Simulation summary

Crystal & Space group & System & Functional & Result \\
\hline
tetragonal Rh$_{2}$CrV & P4/mmm, No. 123 & - & DFT-r2SCAN & V 3d contribution to N(E$_{F}$) in states per eV per V atom 1.17; Cr 3d contribution to N(E$_{F}$) in states per eV per Cr atom 0.61; Rh 4d contribution to N(E$_{F}$) in states per eV per Rh atom 0.32 \\
cubic TaKO$_{3}$ & Pm$\bar{3}$m, No. 221 & (110) in-plane biaxial strain of -1% & DFT-r2SCAN & strain energy E$_{s}$ 3.676 meV/atom; mean in-plane stress (negative in compression) -4.400 GPa \\